monoclinic Zn3Si2GeP6 (C2) by PBEsol → volume of the unit cell (Z = 2) 455.9 Å³, volume per atom 18.99 Å³
Sc4Ru3In (P4/mmm) by r2SCAN → volume of the conventional unit cell (8 atoms) 141.2 Å³
tetragonal indium nitride (InN) (P42/mnm) by r2SCAN → unit-cell volume (8 atoms) 130.8 Å³, volume per atom 16.35 Å³
rhombohedral GaAlNP (R3m) by WC → volume of the unit cell (hexagonal axes) 185.8 Å³, number of atoms in the cell 12
orthorhombic iron diboride (FeB2) (Pnma) by r2SCAN+rVV10 → conventional cell volume 84.60 Å³, number of atoms in the cell 12
tetragonal InAlP2 (P-4m2) by r2SCAN+rVV10 → cell volume V 91.12 Å³, number of formula units Z 1, volume per atom 22.78 Å³
hexagonal Ni7Ag2 (P-62m) by MACE-MPA-0 (machine-learned potential) → unit cell volume 114.5 Å³, number of formula units Z 1, volume per atom 12.72 Å³
VS (P1) by r2SCAN+rVV10 → cell volume V (6 atoms) 95.52 Å³
Li4BaPrCr8 (Ima2) by PBE → cell volume (56 atoms) 967.7 Å³, volume per atom 17.28 Å³
Mg2CdZn2Te5 (R3m) by r2SCAN → cell volume V (hexagonal axes) 958.4 Å³, number of atoms in the cell 30
tetragonal AuInHf2O6 (P4/mmm) by PBE → conventional cell volume 135.3 Å³, number of formula units Z 1
tetragonal CuZnO2 (P4mm) by LDA → unit cell volume (4 atoms) 44.51 Å³, volume per atom 11.13 Å³
rock-salt lanthanum phosphide (Fm-3m) by PET-MAD-S 1.6 (machine-learned potential) → unit cell volume (Z = 4) 218.8 Å³
AuAg2 (Immm) by MS-PBEl → unit cell volume 102.4 Å³, number of formula units Z 2
orthorhombic La4Ni4Ge2AsP (Imm2) by PET-MAD-S 1.6 (machine-learned potential) → volume of the unit cell 489.3 Å³, number of formula units Z 2
rhombohedral In5N4P (R3m) by r2SCAN-L → volume of the conventional unit cell (hexagonal axes) 526.8 Å³, number of formula units Z 3
tetragonal CaLa2Cu2O6 (I4/mmm) by SevenNet-0 (machine-learned potential) → unit cell volume 287.5 Å³, number of formula units Z 2
rhombohedral Zr2W3Al (R-3m) by r2SCAN → unit-cell volume (hexagonal axes, Z = 3) 326.3 Å³, volume per atom 18.13 Å³
orthorhombic LuScMn4C4 (F222) by HSE06 → cell volume V (Z = 4) 426.6 Å³
cubic Ca2ZrPdO6 (Fm-3m) by HSE06 → volume of the unit cell 499.0 Å³, number of formula units Z 4
Al6MoO12 (R-3) by PET-MAD-S 1.6 (machine-learned potential) → cell volume (hexagonal axes, Z = 3) 515.6 Å³
tetragonal TiSn2O4 (P42/mbc) by r2SCAN+rVV10 → unit cell volume 424.8 Å³, number of atoms in the cell 28, volume per atom 15.17 Å³
tetragonal CSi7 (I-42m) by GFN1-xTB (tight binding) → conventional cell volume (Z = 2) 299.6 Å³
monoclinic Sr2WAgO6 (C2/m) by r2SCAN → unit-cell volume 277.1 Å³, number of formula units Z 2
cubic W3Ge (Pm-3n) by HSE06 → cell volume V (Z = 2) 121.6 Å³
pyrochlore La2Hf2O7 (Fd-3m) by r2SCAN+rVV10 → volume of the unit cell 1241 Å³, number of formula units Z 8
trigonal CdZn3S4 (P3m1) by Stillinger-Weber (force field) → unit cell volume 167.7 Å³, number of formula units Z 1
monoclinic Rb3K2NpO6 (C2/m) by r2SCAN → unit cell volume (24 atoms) 460.3 Å³
rhombohedral Ag2HN (R3m) by PBE → cell volume V (hexagonal axes, Z = 3) 165.2 Å³, volume per atom 13.77 Å³
tetragonal TaSbS5 (I4mm) by PBEsol → volume of the unit cell (Z = 2) 461.4 Å³
cubic Mn2IrAl (F-43m) by r2SCAN → volume of the conventional unit cell 221.6 Å³, number of formula units Z 4
tetragonal MgAl2Se4 (P-42m) by PET-OMat-S+D3(BJ) (machine-learned potential) → unit-cell volume (Z = 1) 172.1 Å³, volume per atom 24.59 Å³